DFT results

Crystal & Space group & System & Method & Result \\
\hline
CoNi & #129 & - & PBEsol+DMFT & Sommerfeld parameter γ 38.82 mJ/(mol K²) \\
Y2Pd3Au2 & #12 & - & r²SCAN & E_above_hull 55 meV/atom; cohesive energy 4.77 eV atom⁻¹; density of states at the Fermi level 0.34 per eV per atom; bare Sommerfeld coefficient 5.60 mJ/(mol K²); theoretical density 11.26 g/cm^3; spin-orbit-corrected formation energy per atom -0.862 eV atom⁻¹ \\
Ba3Bi2CdO9 & #164 & - & r²SCAN & E_above_hull 5 meV/atom; cohesive energy 4.43 eV atom⁻¹; density of states at the Fermi level 0.09 per eV per atom; bare Sommerfeld coefficient 3.1 mJ/(mol K²); theoretical density 7.67 g/cm^3; spin-orbit-corrected formation energy per atom -1.880 eV atom⁻¹ \\
CoCuInSb & #10 & +1.6% uniaxial strain along [010] & PBEsol+DMFT & Sommerfeld parameter γ 6.292 mJ/(mol K²) \\
Ti3RuCoCu & I4/mmm & - & PBEsol+DMFT & Sommerfeld parameter γ 22.338 mJ/(mol K²) \\
LaCu6In6 & #71 & - & r²SCAN & E_above_hull 20 meV/atom; cohesive energy 3.40 eV atom⁻¹; density of states at the Fermi level 0.24 per eV per atom; bare Sommerfeld coefficient 7.3 mJ/(mol K²); theoretical density 8.58 g/cm^3 \\
Ti3Co2Zn3 & #189 & - & r²SCAN & E_above_hull 65 meV/atom; cohesive energy 3.76 eV atom⁻¹; density of states at the Fermi level 0.53 per eV per atom; bare Sommerfeld coefficient 10.08 mJ/(mol K²); theoretical density 6.77 g/cm^3 \\
Ba2SrSbN & #123 & - & r²SCAN+rVV10 & E_above_hull 64 meV/atom; cohesive energy 3.88 eV atom⁻¹; density of states at the Fermi level 0.04 per eV per atom; bare Sommerfeld coefficient 0.50 mJ/(mol K²); theoretical density 5.30 g/cm^3; spin-orbit-corrected formation energy per atom -1.082 eV atom⁻¹ \\
MgHf5Zn6 & #71 & - & r²SCAN & E_above_hull 34 meV/atom; cohesive energy 3.73 eV atom⁻¹; density of states at the Fermi level 0.52 per eV per atom; bare Sommerfeld coefficient 14.6 mJ/(mol K²); theoretical density 10.34 g/cm^3; spin-orbit-corrected formation energy per atom -0.202 eV atom⁻¹ \\
La2PdAg & #38 & - & r²SCAN & E_above_hull 27 meV/atom; cohesive energy 4.24 eV atom⁻¹; density of states at the Fermi level 0.98 per eV per atom; bare Sommerfeld coefficient 9.24 mJ/(mol K²); theoretical density 7.50 g/cm^3 \\
CrPd3Au2 & #65 & - & r²SCAN & E_above_hull 16 meV/atom; cohesive energy 3.92 eV atom⁻¹; density of states at the Fermi level 0.64 per eV per atom; bare Sommerfeld coefficient 9.06 mJ/(mol K²); theoretical density 13.53 g/cm^3; spin-orbit-corrected formation energy per atom -0.153 eV atom⁻¹ \\
LaY2Ag3 & #123 & - & r²SCAN & E_above_hull 5 meV/atom; cohesive energy 3.76 eV atom⁻¹; density of states at the Fermi level 0.68 per eV per atom; bare Sommerfeld coefficient 9.60 mJ/(mol K²); theoretical density 7.08 g/cm^3 \\